Computed values

orthorhombic Pb4BaCs2 in Cmcm | DFT (r2SCAN) | mean atoms-in-molecules (AIM) basin volume for Cs: 45.0 Å^3 | mean atoms-in-molecules (AIM) basin volume for Ba: 33.8 Å^3 | mean atoms-in-molecules (AIM) basin volume for Pb: 49.3 Å^3
tetragonal NaRa4CuO10C2 in I-42m | DFT (r2SCAN) | mean atoms-in-molecules (AIM) basin volume for Na: 7.4 Å^3 | mean atoms-in-molecules (AIM) basin volume for Ra: 26.9 Å^3 | mean atoms-in-molecules (AIM) basin volume for Cu: 11.8 Å^3 | mean atoms-in-molecules (AIM) basin volume for C: 3.0 Å^3 | mean atoms-in-molecules (AIM) basin volume for O: 14.6 Å^3
monoclinic aluminium oxyfluoride (AlOF) in P21/c | DFT (r2SCAN) | mean atoms-in-molecules (AIM) basin volume for Al: 3.4 Å^3 | mean atoms-in-molecules (AIM) basin volume for O: 15.3 Å^3 | mean atoms-in-molecules (AIM) basin volume for F: 13.1 Å^3
Zr2Pd3Pt3 in Pmmm | DFT (r2SCAN) | mean atoms-in-molecules (AIM) basin volume for Zr: 11.9 Å^3 | mean atoms-in-molecules (AIM) basin volume for Pd: 16.2 Å^3 | mean atoms-in-molecules (AIM) basin volume for Pt: 18.8 Å^3
rhombohedral MoInBa2O6 in R-3m | r2SCAN+U | mean atoms-in-molecules (AIM) basin volume for Ba: 23.3 Å^3 | mean atoms-in-molecules (AIM) basin volume for In: 11.1 Å^3 | mean atoms-in-molecules (AIM) basin volume for Mo: 9.0 Å^3 | mean atoms-in-molecules (AIM) basin volume for O: 13.7 Å^3
beta-vanadia | r2SCAN+rVV10 | mean atoms-in-molecules (AIM) basin volume for V: 6.6 Å^3 | mean atoms-in-molecules (AIM) basin volume for O: 13.0 Å^3
trigonal BaN2Br2 in P-3m1 | r2SCAN+rVV10 | mean atoms-in-molecules (AIM) basin volume for Ba: 27.3 Å^3 | mean atoms-in-molecules (AIM) basin volume for N: 16.7 Å^3 | mean atoms-in-molecules (AIM) basin volume for Br: 42.6 Å^3
orthorhombic Pt6La2SiSb in Pmmn | DFT (r2SCAN) | mean atoms-in-molecules (AIM) basin volume for La: 21.1 Å^3 | mean atoms-in-molecules (AIM) basin volume for Pt: 22.6 Å^3 | mean atoms-in-molecules (AIM) basin volume for Si: 9.5 Å^3 | mean atoms-in-molecules (AIM) basin volume for Sb: 21.9 Å^3
monoclinic ZrCe2Rb3S6 in C2/m | r2SCAN+rVV10 | mean atoms-in-molecules (AIM) basin volume for Rb: 27.4 Å^3 | mean atoms-in-molecules (AIM) basin volume for Ce: 20.7 Å^3 | mean atoms-in-molecules (AIM) basin volume for Zr: 14.3 Å^3 | mean atoms-in-molecules (AIM) basin volume for S: 32.2 Å^3
triclinic Si2Te2I in P-1 | r2SCAN+rVV10 | mean atoms-in-molecules (AIM) basin volume for Si: 16.6 Å^3 | mean atoms-in-molecules (AIM) basin volume for Te: 45.9 Å^3 | mean atoms-in-molecules (AIM) basin volume for I: 50.3 Å^3
C2H12Cl6N6Sn in C2/c | r2SCAN+rVV10 | mean atoms-in-molecules (AIM) basin volume for Sn: 12.4 Å^3 | mean atoms-in-molecules (AIM) basin volume for C: 4.4 Å^3 | mean atoms-in-molecules (AIM) basin volume for N: 16.4 Å^3 | mean atoms-in-molecules (AIM) basin volume for H: 3.1 Å^3 | mean atoms-in-molecules (AIM) basin volume for Cl: 30.7 Å^3
monoclinic scandium tribromide (ScBr3) in C2/m | r2SCAN+rVV10 | mean atoms-in-molecules (AIM) basin volume for Sc: 10.2 Å^3 | mean atoms-in-molecules (AIM) basin volume for Br: 36.6 Å^3
orthorhombic Pt2LaCa3 in Pmc21 | DFT (r2SCAN) | mean atoms-in-molecules (AIM) basin volume for Ca: 15.7 Å^3 | mean atoms-in-molecules (AIM) basin volume for La: 26.2 Å^3 | mean atoms-in-molecules (AIM) basin volume for Pt: 44.0 Å^3
orthorhombic SnNi4 in Imma | DFT (r2SCAN) | mean atoms-in-molecules (AIM) basin volume for Ni: 11.5 Å^3 | mean atoms-in-molecules (AIM) basin volume for Sn: 15.2 Å^3
monoclinic MgNaBO3 in C2/c | DFT (r2SCAN) | mean atoms-in-molecules (AIM) basin volume for Na: 7.9 Å^3 | mean atoms-in-molecules (AIM) basin volume for Mg: 4.6 Å^3 | mean atoms-in-molecules (AIM) basin volume for B: 1.6 Å^3 | mean atoms-in-molecules (AIM) basin volume for O: 15.1 Å^3
monoclinic ReCaO4Cl in C2/m | DFT (r2SCAN) | mean atoms-in-molecules (AIM) basin volume for Ca: 12.8 Å^3 | mean atoms-in-molecules (AIM) basin volume for Re: 12.1 Å^3 | mean atoms-in-molecules (AIM) basin volume for O: 18.8 Å^3 | mean atoms-in-molecules (AIM) basin volume for Cl: 35.8 Å^3
orthorhombic Al9Zn4Sc11 in Cmmm | DFT (r2SCAN) | mean atoms-in-molecules (AIM) basin volume for Sc: 12.5 Å^3 | mean atoms-in-molecules (AIM) basin volume for Zn: 22.8 Å^3 | mean atoms-in-molecules (AIM) basin volume for Al: 24.7 Å^3
monoclinic Zn2Ba3Ge2 in C2/m | DFT (r2SCAN) | mean atoms-in-molecules (AIM) basin volume for Ba: 30.6 Å^3 | mean atoms-in-molecules (AIM) basin volume for Zn: 27.0 Å^3 | mean atoms-in-molecules (AIM) basin volume for Ge: 36.4 Å^3
orthorhombic Cr2Mo in Cmcm | DFT (r2SCAN) | mean atoms-in-molecules (AIM) basin volume for Mo: 16.6 Å^3 | mean atoms-in-molecules (AIM) basin volume for Cr: 12.1 Å^3
monoclinic MnCuAg2F8 in C2 | r2SCAN+U | mean atoms-in-molecules (AIM) basin volume for Ag: 17.6 Å^3 | mean atoms-in-molecules (AIM) basin volume for Cu: 9.5 Å^3 | mean atoms-in-molecules (AIM) basin volume for Mn: 7.8 Å^3 | mean atoms-in-molecules (AIM) basin volume for F: 13.9 Å^3
Ti3Ta3Pt2 in Pmm2 | DFT (r2SCAN) | mean atoms-in-molecules (AIM) basin volume for Ti: 11.0 Å^3 | mean atoms-in-molecules (AIM) basin volume for Ta: 16.5 Å^3 | mean atoms-in-molecules (AIM) basin volume for Pt: 24.9 Å^3
Ba3AuGa in Fmmm | DFT (r2SCAN) | mean atoms-in-molecules (AIM) basin volume for Ba: 32.3 Å^3 | mean atoms-in-molecules (AIM) basin volume for Au: 40.6 Å^3 | mean atoms-in-molecules (AIM) basin volume for Ga: 43.4 Å^3
orthorhombic CrCeB4 in Pbam | DFT (r2SCAN) | mean atoms-in-molecules (AIM) basin volume for Ce: 16.3 Å^3 | mean atoms-in-molecules (AIM) basin volume for Cr: 9.7 Å^3 | mean atoms-in-molecules (AIM) basin volume for B: 8.9 Å^3
orthorhombic Ce2CN3Cl in Cmmm | DFT (r2SCAN) | mean atoms-in-molecules (AIM) basin volume for Ce: 19.5 Å^3 | mean atoms-in-molecules (AIM) basin volume for C: 6.6 Å^3 | mean atoms-in-molecules (AIM) basin volume for N: 16.0 Å^3 | mean atoms-in-molecules (AIM) basin volume for Cl: 29.0 Å^3